Calculations on ilmenite-type MgGeO3 with G0W0 from r²SCAN (with r²SCAN's spin-orbit coupling added) yield a computed direct QP gap (G₀W₀+SOC) of 7.22 eV and a computed Eg,dir − Eg (G0W0+SOC) of 0.13 eV.
Calculations on Nb2Cs3S11 [P2_1/c] with r²SCAN+rVV10 yield a pressure coefficient of the band gap dE_g/dP of -68.1 meV/GPa, a computed ∂Eg/∂(ln V) of 1.18 eV, a computed slope of the minimum direct gap vs. ln(V/V0) of 1.19 eV and a bulk modulus of 17.4 GPa.